DFT results

amorphous Zn0.51Sn0.28Ga0.21O1.385 | r2SCAN+rVV10 (remark: a learned potential made the glass) | minimum thermal conductivity at 300 K (Cahill-Pohl model) 0.98 W m⁻¹ K⁻¹ | Cahill–Pohl κ_min(T → ∞) 1.1 W m⁻¹ K⁻¹ | speed of sound (longitudinal) 5.23 km s⁻¹ | shear wave velocity 2.69 km s⁻¹
amorphous Si0.53Mg0.31Sr0.16O1.53 | r2SCAN+rVV10 (remark: a learned potential made the glass) | minimum thermal conductivity at 300 K (Cahill-Pohl model) 1.0 W m⁻¹ K⁻¹ | Cahill–Pohl κ_min(T → ∞) 1.2 W m⁻¹ K⁻¹ | speed of sound (longitudinal) 5.76 km s⁻¹ | shear wave velocity 3.17 km s⁻¹
an amorphous solid of 58.1% CaO, 27.1% Al2O3, 7.9% SiO2, 6.9% MgO by moles | r2SCAN+rVV10 (remark: a learned potential made the glass) | minimum thermal conductivity at 300 K (Cahill-Pohl model) 1.1 W m⁻¹ K⁻¹ | Cahill–Pohl κ_min(T → ∞) 1.3 W m⁻¹ K⁻¹ | speed of sound (longitudinal) 6.24 km s⁻¹ | shear wave velocity 3.25 km s⁻¹
amorphous In0.14As0.05Te0.09Se0.72 | r2SCAN+rVV10 (remark: a learned potential made the glass; its conductivities tend to be high) | minimum thermal conductivity at 300 K (Cahill-Pohl model) 0.28 W m⁻¹ K⁻¹ | Cahill–Pohl κ_min(T → ∞) 0.29 W m⁻¹ K⁻¹ | speed of sound (longitudinal) 2.36 km s⁻¹ | shear wave velocity 1.28 km s⁻¹
amorphous Si0.33Te0.67 | r2SCAN+rVV10 (remark: a learned potential made the glass; its conductivities tend to be high) | minimum thermal conductivity at 300 K (Cahill-Pohl model) 0.23 W m⁻¹ K⁻¹ | Cahill–Pohl κ_min(T → ∞) 0.24 W m⁻¹ K⁻¹ | speed of sound (longitudinal) 2.22 km s⁻¹ | shear wave velocity 1.21 km s⁻¹
amorphous B-N-H-Si (27 at.% N, 21 at.% H and 16 at.% Si, balance B, 2.786 g/cm3) | r2SCAN+rVV10 (remark: a learned potential made the glass; the glass is under strong stress) | minimum thermal conductivity at 300 K (Cahill-Pohl model) 1.9 W m⁻¹ K⁻¹ | Cahill–Pohl κ_min(T → ∞) 3.6 W m⁻¹ K⁻¹ | speed of sound (longitudinal) 11.4 km s⁻¹ | shear wave velocity 6.54 km s⁻¹
amorphous Al74Hf26 oxide | r2SCAN+rVV10 (remark: a learned potential made the glass) | minimum thermal conductivity at 300 K (Cahill-Pohl model) 1.2 W m⁻¹ K⁻¹ | Cahill–Pohl κ_min(T → ∞) 1.5 W m⁻¹ K⁻¹ | speed of sound (longitudinal) 6.33 km s⁻¹ | shear wave velocity 3.38 km s⁻¹
amorphous silicon aluminum oxynitride (Al/(Si+Al) = 0.19, N/(N+O) = 0.5) | r2SCAN+rVV10 (remark: a learned potential made the glass) | minimum thermal conductivity at 300 K (Cahill-Pohl model) 1.4 W m⁻¹ K⁻¹ | Cahill–Pohl κ_min(T → ∞) 1.9 W m⁻¹ K⁻¹ | speed of sound (longitudinal) 8.38 km s⁻¹ | shear wave velocity 4.88 km s⁻¹
amorphous Zn0.55Sn0.3Ga0.15O1.375 | r2SCAN+rVV10 (remark: a learned potential made the glass) | minimum thermal conductivity at 300 K (Cahill-Pohl model) 0.96 W m⁻¹ K⁻¹ | Cahill–Pohl κ_min(T → ∞) 1.1 W m⁻¹ K⁻¹ | speed of sound (longitudinal) 5.17 km s⁻¹ | shear wave velocity 2.61 km s⁻¹